We ran r²SCAN+rVV10 with HSE06 band edges on F on Te's site in Mg2CdZn2Te5 in I-4m2 (site 4f at 0 0.5 0.65, in the growth that favours it most) and found that its E_form (E_F at midgap) is 1.60 eV.

When Ag vacancy in Ag2BeSnS4 in I-4 (site 2a at 0 0 0, in the growth that favours it most) is calculated with r²SCAN with HSE06 band edges, the E_form (E_F at midgap) is 0.42 eV.

We ran r²SCAN+rVV10 with HSE06 band edges on a Mg atom occupying a Nd lattice site (Mg_Nd) in Na3NdSc2Te6 in C2/m (at the defect's most favorable μ limit) and found that its E_form (E_F at midgap) is -0.16 eV.

When a vacant H site (Va_H) in C15H10CdO6 in P2/c (Wyckoff position 4g (0.47, 0.07, 0.1), in equilibrium with the host's decomposition products) is calculated with r²SCAN+rVV10 with HSE06 band edges, the E_form (E_F at midgap) is 2.16 eV.

We ran r²SCAN with HSE06 band edges on a native Na interstitial (Na_i) in NaBS2O8 in P2/c (at the defect's most favorable μ limit) (remark: further charges may be stable) and found that its E_form (E_F at midgap) is 1.84 eV.

When a vacant Ba site (Va_Ba) in BaCu2O2 in I41/amd (at the defect's most favorable μ limit) is calculated with r²SCAN with HSE06 band edges (remark: further charges may be stable), the E_form (E_F at midgap) is -0.04 eV.

We ran r²SCAN with HSE06 band edges on interstitial H in ZnZrNb2O8 in P2 (in the growth that favours it most) and found that its E_form (E_F at midgap) is -0.12 eV.

When a Pb substitutional (Pb_Ge) in Ge (at the defect's most favorable μ limit) is calculated with r²SCAN with HSE06 band edges, the E_form (E_F at midgap) is 0.93 eV.

When a Li atom occupying a Ca lattice site (Li_Ca) in Ca5Bi3F in I4/mcm (crystallographic site 16l, frac. coords. 0.15 0.65 0.14, growth regime where the defect forms most easily) is calculated with r²SCAN+rVV10 with HSE06 band edges, the E_form (E_F at midgap) is 0.33 eV.

We ran r²SCAN with HSE06 band edges on a Zn-on-S antisite defect (Zn_S) in 8H-ZnS (Wyckoff position 2b at (1/3, 2/3, 0.22), growth conditions that minimize the defect formation energy) and found that its E_form (E_F at midgap) is 2.84 eV.

When interstitial H (H_i) in sulvanite Cu3VS4 (at the defect's most favorable μ limit) is calculated with r²SCAN with HSE06 band edges, the E_form (E_F at midgap) is 1.95 eV.

We ran r²SCAN+rVV10 with HSE06 band edges on a vacant Ge site (Va_Ge) in Sr2GeSe4 in Ama2 (at the defect's most favorable μ limit) and found that its E_form (E_F at midgap) is 2.39 eV.

When Lu vacancy in LuNbO4 in P2/c (in the growth that favours it most) is calculated with r²SCAN with HSE06 band edges (remark: further charges may be stable), the E_form (E_F at midgap) is 2.49 eV.

We ran r²SCAN with HSE06 band edges on a vacant Be site (Va_Be) in La3BeAlS7 in P63 (at the defect's most favorable μ limit) (remark: further charges may be stable) and found that its E_form (E_F at midgap) is 1.43 eV.

We ran r²SCAN with HSE06 band edges on a F atom occupying a Se lattice site (F_Se) in defect chalcopyrite ZnGa2Se4 in I-4 (at the defect's most favorable μ limit) (remark: further charges may be stable) and found that its E_form (E_F at midgap) is 1.22 eV.

We ran r²SCAN with HSE06 band edges on La on Hg's site in Cu2HgGeSeS3 in Cm (in the growth that favours it most) and found that its E_form (E_F at midgap) is 1.36 eV.

When a vacant N site (Va_N) in Si(CN2)2 in Pn-3m (at the chemical potentials of the host's decomposition phases) is calculated with r²SCAN with HSE06 band edges (remark: The perfect crystal gains by a distortion that a defect or a carrier set off in another calculation, so it is probably unstable at 0 K, and these numbers are for the undistorted form; From another starting structure this defect rearranged the whole cell, so a lower form exists, its energies are upper limits, and its levels may be wrong), the E_form (E_F at midgap) is 2.76 eV.

When a Sn atom occupying a Bi lattice site (Sn_Bi) in rhombohedral perovskite BiAlO3 (at the defect's most favorable μ limit) is calculated with r²SCAN with HSE06 band edges, the E_form (E_F at midgap) is 1.70 eV.

We ran r²SCAN with HSE06 band edges on K on Ba's site in BaSb2O6 in P-31m (in the growth that favours it most) (remark: further charges may be stable) and found that its E_form (E_F at midgap) is 0.62 eV.

We ran r²SCAN+rVV10 with HSE06 band edges on Cd vacancy in HgCdS2 in Pna21 (in the growth that favours it most) and found that its E_form (E_F at midgap) is 1.67 eV.

We ran r²SCAN+rVV10 with HSE06 band edges on a Ga atom occupying a Sn lattice site (Ga_Sn) in SnF4 in I4/mmm (at the defect's most favorable μ limit) (remark: further charges may be stable) and found that its E_form (E_F at midgap) is 1.24 eV.

We ran r²SCAN with HSE06 band edges on a N atom occupying an O lattice site (N_O) in SrCa4O5 in C2/m (2c site (0, 0, 0.5), most favorable growth conditions for this defect) and found that its E_form (E_F at midgap) is 1.02 eV.

When interstitial H (H_i) in orthorhombic LaScO3 in Pnma (at the defect's most favorable μ limit) is calculated with r²SCAN with HSE06 band edges, the E_form (E_F at midgap) is 1.35 eV.

We ran r²SCAN with HSE06 band edges on a vacant As site (Va_As) in CuPt-ordered GaAlAs2 (3a site, fractional coordinates 0, 0, 0.62, growth limit where the defect forms most readily) (remark: further charges may be stable) and found that its E_form (E_F at midgap) is 2.94 eV.

When a Zr-on-Ba antisite defect (Zr_Ba) in Ruddlesden–Popper Ba3Zr2O7 (4e site, x = 0, y = 0, z = 0.19, in the growth limit that most favours the defect) is calculated with r²SCAN with HSE06 band edges (remark: further charges may be stable), the E_form (E_F at midgap) is -0.34 eV.

We ran r²SCAN with HSE06 band edges on O vacancy in Y3TaO7 in C2221 (site 8c at 0.18 0.37 0.54, in the growth that favours it most) (remark: further charges may be stable) and found that its E_form (E_F at midgap) is -1.15 eV.

We ran r²SCAN with HSE06 band edges on a Ti-on-Ca antisite defect (Ti_Ca) in titanite (CaTiSiO5) in C2/c (at the defect's most favorable μ limit) (remark: further charges may be stable) and found that its E_form (E_F at midgap) is -1.22 eV.

When a native S interstitial (S_i) in Rb2Hg3S4 in Ibam (at the defect's most favorable μ limit) is calculated with r²SCAN+rVV10 with HSE06 band edges, the E_form (E_F at midgap) is 0.84 eV.

We ran r²SCAN+rVV10 with HSE06 band edges on a P atom occupying a Se lattice site (P_Se) in PbSe2 in Pa-3 (at the defect's most favorable μ limit) (remark: further charges may be stable) and found that its E_form (E_F at midgap) is 0.21 eV.

We ran r²SCAN with HSE06 band edges on F on S's site in KNaS in Pnma (in the growth that favours it most) and found that its E_form (E_F at midgap) is 0.22 eV.

When a Cl atom occupying an O lattice site (Cl_O) in TiSi2O6 in C2/c (8f site at (0.14, 0.24, 0.22), most favorable growth conditions for the defect) is calculated with r²SCAN with HSE06 band edges (remark: further charges may be stable), the E_form (E_F at midgap) is 0.26 eV.

We ran r²SCAN+rVV10 with HSE06 band edges on C on Sb's site in In3AlSb4 in I-42m (in the growth that favours it most) and found that its E_form (E_F at midgap) is 2.66 eV.